Simulation summary

Formula & Space group & System & Functional & Remark & Result \\
\hline
TlMgGaF6 & Imma, No. 74 & - & DFT-r2SCAN & - & mean Bader charge (Tl) 0.92 e; mean Bader charge (Mg) 1.80 e; mean Bader charge (Ga) 2.22 e; mean Bader charge (F) -0.82 e \\
P63/mmc MgMoN2(10-12) on I-4 ZnAl2Te4(100) & - & - & r2SCAN+rVV10 with HSE06 band edges & - & valence offset (film less substrate) 0.612 eV; conduction offset (film less substrate) -0.305 eV \\
Co5Ga6 & Immm, No. 71 & - & DFT-r2SCAN & - & density 8.68 g/cm³; energy above competing phases 11 meV/atom; cohesive energy 3.88 eV/atom; states at Fermi level 0.40 per eV per atom \\
Sc3BBi & Pm-3m, No. 221 & - & DFT-r2SCAN & - & computed band gap with spin-orbit coupling 0.00 eV \\
CaAu2Ga2 & I4/mmm, No. 139 & - & DFT-r2SCAN & - & bulk modulus 81 GPa \\
Zr4SiN2 & Cmcm, No. 63 & - & DFT-r2SCAN & - & resistivity times mean free path along worst axis 36.3 ×10⁻¹⁶ Ω m² \\
Nd(IO3)3 & P21/c & Hf on Nd's site & r2SCAN with HSE06 band edges & - & zero phonon line (hole capture at charge -1) 2.68 eV; relaxation energy (hole capture at charge -1) 1.14 eV; mean phonon energy (hole capture at charge -1) 40 meV; lower bound on the Huang Rhys factor (hole capture at charge -1) 28.3; classical barrier to nonradiative capture (hole capture at charge -1) 0.52 eV; emission peak if radiative (hole capture at charge -1) 1.55 eV \\
Mg2CdZnSe4 & Cm, No. 8 & - & MACE-MPA-0 (machine-learned potential) & - & formation energy -0.96 eV per atom \\
Sc2Ti2N3 & C2/m, No. 12 & - & DFT-r2SCAN & - & resistivity rise at 300 K 0.48 % per K; resistivity at 77 K 1.9 μΩ cm; resistivity of 8nm wire along best of three axes at 300 K 54 μΩ cm; current weighted mean free path at 300 K 5.7 nm; Drude lifetime at 300 K 16 fs; electronic thermal conductivity by Wiedemann Franz at 300 K 17 W/(m K) \\
La2ScMg3 & P4/mmm & - & DFT-r2SCAN & - & mean Bader basin volume (La) 32.7 Å³; mean Bader basin volume (Sc) 19.8 Å³; mean Bader basin volume (Mg) 28.8 Å³ \\
BaNiO2 & Cmcm & Se substituting for Ni, 1 in 8 & DFT-HSE06 & - & lattice constant a 5.781 Å; lattice constant b 9.123 Å; lattice constant c 4.876 Å; mean distance from the doped site to its 4 nearest neighbours 2.086 Å; change in volume per atom 2.078 % \\
SrCoGe2 & R-3m & - & DFT-r2SCAN & - & states at the Fermi level 0.56 per eV per atom \\
TlCuSn2S4 & Cmcm, No. 63 & - & DFT-r2SCAN & - & states at the Fermi level 0.072 per eV per atom \\
MgMo3S4 & P-1, No. 2 & Cl-on-S substitution, 2i position, fractional coordinates 0.21, 0.67, 0.2 & DD-RSH-CAM & - & transition level above valence band (+1/-1) 1.62 eV; transition level below conduction band (+1/-1) 0.26 eV \\
K2ThF6 & Immm, No. 71 & - & DFT-r2SCAN & - & electron mass (along a) 2.5 m_e \\
perovskite SrVO3 & - & - & DFT-r2SCAN & - & largest atomic moment 0.82 μB; magnetisation 0.21 T; size of the spin polarisation at Fermi level 99 %; lead of parallel spins over the best other order 4 meV per magnetic atom \\
olivine-type Mg2SiS4 & - & Al-on-Si substitution & r2SCAN with HSE06 band edges & further charges may be stable & unpaired electrons (charge 0) 1; unpaired electrons (charge -1) 0.00 \\
Ge2SeS & P2_1/m, No. 11 & interstitial H atom & DFT-HSE06 & - & transition level above valence band (+1/-1) 0.83 eV; transition level below conduction band (+1/-1) 0.71 eV \\
In0.625Al0.375As0.5625Sb0.4375/GaSb on GaSb(001) & - & - & HSE06+SOC & - & electron barrier from the first layer into the second 0.251 eV; hole barrier from the first layer into the second -0.426 eV; computed first layer's gap 0.764 eV; computed second layer's gap 0.589 eV \\
KCeCdBr6 & P-31c, No. 163 & - & r2SCAN+U shifted to the HSE06 gap & - & onset of direct absorption at 1 per μm 5.64 eV; computed onset above band gap 1.39 eV; onset of direct absorption at 10 per μm 6.37 eV; direct absorption at 589 nm 0.00 per μm; efficiency of an ideal solar cell 0.5 μm thick by direct absorption 0.0 % \\
BaTiOF4 & Pbcm, No. 57 & - & DFT-r2SCAN & - & elastic constant (C44) 34.3 GPa; elastic constant (C55) 23.1 GPa; elastic constant (C66) 26.8 GPa \\
Sr3O2(PO4) & Cmc2_1, No. 36 & - & DFT-r2SCAN & without LO-TO splitting & highest zone-center phonon frequency 1022 cm⁻¹ \\
Ca2PdO4 & Pbam, No. 55 & Y-on-Ca substitution & r2SCAN with HSE06 band edges & further charges may be stable & transition level above valence band (+1/0) 1.71 eV; transition level below conduction band (+1/0) 0.72 eV \\
Pd6InSb & P4/mmm, No. 123 & - & DFT-r2SCAN & - & colour CIELAB (L*) 85; colour CIELAB (a*) 0.00; colour CIELAB (b*) 3; colour CIELAB (C*) 3 \\